DFT results

LiOsCa2O6 [Fm-3m]
functional: r2SCAN
unit cell volume: 444.5 Å³
number of formula units Z: 4
volume per atom: 11.11 Å³

Fe5Ni [P4/mmm]
functional: PET-OMat-S (machine-learned potential)
remark: not the ground state
volume of the conventional unit cell (Z = 1): 69.36 Å³
volume per atom: 11.56 Å³

CaPN [P21/m]
functional: PET-OMAD-S (machine-learned potential)
cell volume (Z = 2): 97.73 Å³
volume per atom: 16.29 Å³

PdNi2Ge4 [R-3m]
functional: PBEsol
volume of the unit cell (hexagonal axes, Z = 3): 315.7 Å³

Rb4SnO4 [P-1]
functional: WC
unit cell volume (Z = 2): 397.7 Å³

BaMgZnAs2 [Cmme]
functional: r2SCAN
unit-cell volume: 489.2 Å³
number of formula units Z: 4

HfTiVSi2Ge [Pmmn]
functional: HSE06
unit-cell volume (12 atoms): 183.8 Å³
volume per atom: 15.31 Å³

In4Al3P6Bi [Cm]
functional: PET-MAD-S 1.6 (machine-learned potential)
conventional cell volume (28 atoms): 693.3 Å³

Mg2Ir2LiZn3 [C222]
functional: LDA
conventional cell volume: 218.3 Å³
number of atoms in the cell: 16

SrPtPb [P213]
functional: BEEF-vdW
cell volume (12 atoms): 380.1 Å³
volume per atom: 31.68 Å³

HfZrSnS6 [R-3]
functional: rev-vdW-DF2
volume of the unit cell (hexagonal axes, 54 atoms): 1225 Å³

Ti6S7 [Imm2]
functional: r2SCAN+rVV10
unit cell volume (Z = 2): 402.0 Å³

Sr2AsCl [Pnma]
functional: r2SCAN
volume of the conventional unit cell (16 atoms): 485.8 Å³

BaSrLaRuO6 [R3]
functional: r2SCAN
remark: not the ground state
unit-cell volume (hexagonal axes, Z = 3): 457.6 Å³
volume per atom: 15.25 Å³

Zr2SnGeO8 [Immm]
functional: LDA
unit cell volume: 277.4 Å³
number of atoms in the cell: 24

TlSr2SbO6 [R-3]
functional: r2SCAN
cell volume V (hexagonal axes): 421.2 Å³
number of formula units Z: 3
volume per atom: 14.04 Å³